Computed values

r²SCAN predicts that Ni2LaMgSi2 [P-3m1] has a cell volume (6 atoms) of 101.7 Å³.
HSE06 predicts that Tl2ZnSnTe4 [I-42m] has a conventional cell volume (16 atoms) of 524.2 Å³ and a volume per atom of 32.76 Å³.
r²SCAN gives MoV5 [Cmmm] a volume of the conventional unit cell of 163.5 Å³, a number of formula units Z of 2 and a volume per atom of 13.62 Å³.
r²SCAN predicts that LaGeNO2 [Pmma] has a cell volume of 114.8 Å³ and a number of atoms in the cell of 10.